compound  space group  system  theory  migration barrier [eV]
Zn8Se7S  F-43m  Zn hopping between interstitial positions, ion charge: 2, path: the easiest  r2SCAN on a learned potential's paths  0.64